formula; symmetry; functional; result
orthorhombic ScInAlN3; Imm2; DFT (r2SCAN); "conventional cell volume 130.5 Å³; number of formula units Z 2; volume per atom 10.88 Å³"
tetragonal NbNi2Ir; P4/mmm; DFT (r2SCAN); "cell volume 52.36 Å³; number of formula units Z 1"